Computed values

crystal	symmetry	functional	superconducting transition temperature from isotropic Eliashberg theory [K]
PbNbSe$_2$	P$\bar{6}$m2	isotropic Eliashberg theory in PBEsol	1.7